TiSi/Si (001) interface, with P segregation | r2SCAN | interfacial energy σ: 1.37 J m⁻²
Ni<sub>2</sub>Si/CdZnTe<sub>2</sub> (001) interface | r2SCAN | interfacial energy σ: 1.24 J m⁻²
Zr<sub>3</sub>Au/InGaP<sub>2</sub> (110) interface | r2SCAN | interfacial energy σ: -1.19 J m⁻²
YRh<sub>5</sub>/β-Ga<sub>2</sub>O<sub>3</sub> (-201) interface | r2SCAN | interfacial energy σ: -0.21 J m⁻²
AuAl<sub>2</sub>/AlSb (001) interface | r2SCAN | interfacial energy σ: 0.85 J m⁻²
Co<sub>2</sub>B/diamond (001) interface | r2SCAN | interfacial energy σ: 4.18 J m⁻²
YNi/InAs (110) interface | r2SCAN | interfacial energy σ: -1.04 J m⁻²
ScSb/3C-SiC (001) interface | r2SCAN | interfacial energy σ: 1.99 J m⁻²
NbB/6H-SiC (000-1) interface | r2SCAN | interfacial energy σ: 2.87 J m⁻²
ScSi/Si (111) interface, with As segregation | r2SCAN | interfacial energy σ: 0.78 J m⁻²
TaAl<sub>3</sub>/In<sub>2</sub>AsP (001) interface | r2SCAN | interfacial energy σ: 0.68 J m⁻²
ScRu/ZnO (0001) interface | r2SCAN | interfacial energy σ: -3.27 J m⁻²
V<sub>3</sub>Si/Si (111) interface, with S segregation | r2SCAN | interfacial energy σ: 0.32 J m⁻²
PtSi on InAlP2(001) | r2SCAN | interfacial energy σ: 0.69 J m⁻²
RuAl/Si (001) interface | r2SCAN | interfacial energy σ: 0.05 J m⁻²
Sb/SiGe (001) interface | r2SCAN | interfacial energy σ: 0.626 J m⁻²